DFT results

compound; space group; theory; D(E_F) [per eV per atom]
monoclinic Sc6Se5; C2/m; r²SCAN; 0.56
tetragonal FeNiPt2; P4/mmm; r²SCAN; 0.54
rhombohedral BaAu6Ge3; R3; r²SCAN; 0.44
tetragonal Ti2Ni3PdAl2; P-4m2; r²SCAN; 0.82